{"compound": "Mo", "method": "optB88-vdW", "unit-cell volume (2 atoms) [Å³]": 31.55}
{"compound": "gamma-Fe2SiO4", "method": "PBE+U", "unit-cell volume (56 atoms) [Å³]": 580.7}
{"compound": "CuInTe2", "space_group": "I-42d", "method": "hybrid DFT (HSE06)", "unit-cell volume (16 atoms) [Å³]": 489.3, "volume per atom [Å³]": 30.58}
{"compound": "monoclinic Hf2 In1 Nb2 Pd1", "space_group": "#6", "method": "DFT-PBEsol", "unit-cell volume (6 atoms) [Å³]": 111.1}